At the r²SCAN+U+rVV10 shifted to the HSE06 gap level, Ba1 Cl5 Ni1 (#71) shows a refractive index n_a at 589 nm of 1.95, a refractive index n_b at 589 nm of 2.65 and a c-axis refractive index at 589 nm of 2.89.
At the r²SCAN+rVV10 shifted to the HSE06 gap level, Cs3 La1 Pm2 S6 (#12) shows a n(589 nm, E ⊥ ab) of 2.21, a refractive index n_b at 589 nm of 2.30 and a refractive index n_a at 589 nm of 2.30.
At the r²SCAN shifted to the HSE06 gap level, K2 O4 Tl1 V1 (#59) shows a refractive index n_a at 589 nm of 1.97, a refractive index n_b at 589 nm of 2.00 and a c-axis refractive index at 589 nm of 1.97.
According to r²SCAN shifted to the HSE06 gap, tripod kagome Gd3Mg2Sb3O14 has an ordinary refractive index at 589 nm of 1.94 and a c-axis refractive index at 589 nm of 1.95.
At the r²SCAN+rVV10 shifted to the HSE06 gap level, K3 Se8 U1 Y3 (#166) shows an ordinary refractive index at 589 nm of 2.31 and a c-axis refractive index at 589 nm of 2.12.
According to r²SCAN shifted to the HSE06 gap, Ga4SiO8 (C2/m) has an index of refraction at 59° to the a-axis for a wavelength of 589 nm of 1.80, a refractive index at 23° from [001] at a wavelength of 589 nm of 1.83 and a refractive index n_b at 589 nm of 1.84.
At the r²SCAN+rVV10 shifted to the HSE06 gap level, I1 In2 Li1 S3 (#8) shows a refractive index n_b at 589 nm of 2.35, a refractive index at 589 nm nearly normal to the bc plane of 2.37 and a refractive index at 4° from [001] at a wavelength of 589 nm of 2.40.
According to r²SCAN shifted to the HSE06 gap, Am1 La1 Li1 O6 Sb1 (#2) has a RI at 589 nm (vibration direction 14° from b) of 1.97, an index of refraction at 18° to the a-axis for a wavelength of 589 nm of 1.98 and a refractive index at 15° from [001] at a wavelength of 589 nm of 2.00.
At the r²SCAN shifted to the HSE06 gap level, C3 Co1 N3 Sr3 (#176) shows an ordinary refractive index at 589 nm of 3.40 and a c-axis refractive index at 589 nm of 2.44.
According to r²SCAN+U shifted to the HSE06 gap, Am1 Ge2 O7 V1 (#5) has a c-axis refractive index at 589 nm of 1.89, a refractive index n_b at 589 nm of 1.97 and a refractive index at 589 nm normal to the bc plane of 2.00.
According to r²SCAN shifted to the HSE06 gap+SOC, Bi2 Ca4 Te1 (#122) has an ordinary refractive index at 589 nm of 3.81 and a c-axis refractive index at 589 nm of 3.77.
According to r²SCAN+rVV10 shifted to the HSE06 gap, C4H8Br2N4 (#14) has a refractive index at 55° from [001] at a wavelength of 589 nm of 1.65, an index of refraction at 23° to the a-axis for a wavelength of 589 nm of 1.79 and a refractive index n_b at 589 nm of 1.80.
According to r²SCAN shifted to the HSE06 gap, Ca2 H4 Pt1 (#59) has a refractive index n_a at 589 nm of 3.61, a refractive index n_b at 589 nm of 2.55 and a c-axis refractive index at 589 nm of 3.54.
According to r²SCAN+U shifted to the HSE06 gap, Cr1 Li5 O4 (#10) has a refractive index at 42° from [001] at a wavelength of 589 nm of 1.80, a refractive index n_b at 589 nm of 1.85 and an index of refraction at 43° to the a-axis for a wavelength of 589 nm of 1.86.
According to r²SCAN shifted to the HSE06 gap, CaY2S4 (Cmcm) has a refractive index n_a at 589 nm of 2.51, a refractive index n_b at 589 nm of 2.50 and a c-axis refractive index at 589 nm of 2.44.
At the r²SCAN shifted to the HSE06 gap level, F6 Hf1 Tl2 (#164) shows an ordinary refractive index at 589 nm of 1.77 and a c-axis refractive index at 589 nm of 1.74.
According to r²SCAN+rVV10 shifted to the HSE06 gap, Bi2 I2 Se1 Te1 (#6) has a refractive index at 589 nm nearly normal to the bc plane of 3.61, a refractive index at 8° from [001] at a wavelength of 589 nm of 4.00 and a refractive index n_b at 589 nm of 4.00.
At the r²SCAN shifted to the HSE06 gap level, Cs1 Cu1 F6 (#166) shows an ordinary refractive index at 589 nm of 2.01 and a c-axis refractive index at 589 nm of 1.94.
According to r²SCAN+U+rVV10 shifted to the HSE06 gap, Fe2(NH3)10OCl4·8NH3 (#2) has a RI at 589 nm (vibration direction 48° from b) of 1.57, a refractive index at 49° from [001] at a wavelength of 589 nm of 1.57 and a RI at 589 nm (vibration direction 45° from b) of 1.65.
According to r²SCAN shifted to the HSE06 gap, α-CdSO4 (#31) has a refractive index n_a at 589 nm of 1.72, a refractive index n_b at 589 nm of 1.72 and a c-axis refractive index at 589 nm of 1.73.
At the r²SCAN shifted to the HSE06 gap level, CaScS2F (P4/nmm) shows an ordinary refractive index at 589 nm of 2.42 and a c-axis refractive index at 589 nm of 2.64.
According to r²SCAN+rVV10 shifted to the HSE06 gap, Ba3InCmS6 (#167) has an ordinary refractive index at 589 nm of 2.43 and a c-axis refractive index at 589 nm of 2.54.
According to r²SCAN shifted to the HSE06 gap, Ag2 F6 Hg1 Li2 (#12) has an index of refraction at 30° to the a-axis for a wavelength of 589 nm of 1.70, a refractive index at 49° from [001] at a wavelength of 589 nm of 1.76 and a refractive index n_b at 589 nm of 1.78.
According to r²SCAN shifted to the HSE06 gap, Ge1 S5 Y2 (#14) has a refractive index at 24° from [001] at a wavelength of 589 nm of 2.67, an index of refraction at 12° to the a-axis for a wavelength of 589 nm of 2.79 and a refractive index n_b at 589 nm of 2.82.